Calculations on zircon GdO4V (transition: Néel) with r²SCAN+U linear response yield a mean-field T_N from linear-response exchange constants of 2.0 K, a linear-response Curie–Weiss temperature Θ_CW of -2 K, a linear-response magnon bandwidth W of 0.000 meV and a spin-wave speed c from linear-response exchange parameters of 0.10 km s⁻¹.
Calculations on Br3Cl3KTa (No. 160) with r²SCAN+rVV10 yield a conduction-band effective mass of 1.60 m0.
Calculations on As2GaIn3Sb2 (No. 8) with DFT (LDA) yield a V/N of 29.0 Å³ per atom.
Calculations on Ba2NiZn4 (I4/mmm) with DFT-r2SCAN yield a Re(ε) at 633 nm of 3.5 and an optical dielectric constant (imaginary part, 633 nm) of 11.
Calculations on Si0.545N0.455:H glass (23 at.% H, mass density 2.465 g cm⁻³) with r²SCAN+rVV10 (remark: a learned potential made the glass) yield a harmonic heat capacity at 500 K of 1.07 J g⁻¹ K⁻¹ and a harmonic heat capacity at 600 K of 1.15 J g⁻¹ K⁻¹.
With DFT-r2SCAN, we obtain for La2InSi2 (Pbam) a 5d orbital population per La atom (occupied states) of 2.2, a normalized first moment of the occupied La 5d projected density of states about E_F of -2.20 eV, a 4f orbital population per La atom (occupied states) of 0.2, a normalized first moment of the occupied La 4f projected density of states about E_F of -1.60 eV, a 5s orbital population per In atom (occupied states) of 1.3 and a normalized first moment of the occupied In 5s projected density of states about E_F of -5.21 eV.
Calculations on Ta3C2 (P-3m1) with symmetry alone (an inversion centre) yield a Fermi-surface-averaged spin splitting in r²SCAN of 0.000 meV.
Calculations on CsAsBrF3 (P-1) with DFT-r2SCAN yield a magnitude of the As quadrupole coupling constant of 179 MHz, an As NQR frequency ν_NQR (highest line) of 89.5 MHz, a V_zz(Br) of -7.97 ×10²¹ V/m², a (V_xx − V_yy)/V_zz at the Br site of 0.27, a magnitude of the Br quadrupole coupling constant of 59.5 MHz and a Br NQR frequency ν_NQR (highest line) of 30.1 MHz.
Calculations on In2SSe2 (No. 8) with HSE12s yield a computed band gap of 1.88 eV.
Calculations on R-3m PdCoO2(01-12) on Pmc21 ScAlN2(010) [wurtzite (10-10)] with r²SCAN+rVV10 with HSE06 band edges (remark: this method failed a lab check: a barrier's change between two metals on one substrate) yield a barrier height Φ_Bn of 2.70 eV and a barrier height Φ_Bp of 1.51 eV.
With DFT-r2SCAN, we obtain for MgSr (No. 221) a highest phonon energy ħω_max of 21 meV.
With r²SCAN+rVV10, we obtain for C14H8ClCuN5O4 (No. 9) a local magnetic moment on Cu of 0.67 μ_B.
With DFT-r2SCAN, we obtain for Y_Ca in CaO8TeZr2 (No. 65) (1 out of 4) a substitution energy E_sub of -0.91 eV.
With r²SCAN+D4, we obtain for C15 Co2Nb (No. 227) an E_form of -0.07 eV/atom. In the lab, it shows a formation enthalpy of -13.7 kcal/mol, or -0.198 eV/atom (298 K).
Calculations on Na3La3PaS8 (R-3m) with DFT-HSE06 yield a computed min. direct gap of 1.68 eV.
With HLE16, we obtain for NbO4Sc (No. 65) (under uniaxial strain of +1.6% in the [100] direction) a conduction-band effective mass of 0.92 m0.